Computed values

At the DFT (r2SCAN) level, ZrTiNb₂N₅ (space group Cm, monoclinic) shows a cell volume V (18 atoms) of 205.7 Å³.
According to DFT (r2SCAN), Sc₂Mn₄Zn₃C₃ (space group C2/c, monoclinic) has a cell volume (Z = 4) of 589.0 Å³.
According to PET-OMat-S (machine-learned potential), Ba₂AgAuP₂ (space group P6̄m2, hexagonal) has a unit-cell volume of 159.0 Å³ and a number of formula units Z of 1.
According to DFT-PBEsol, AuS (space group P21/c) has a conventional cell volume (8 atoms) of 158.8 Å³.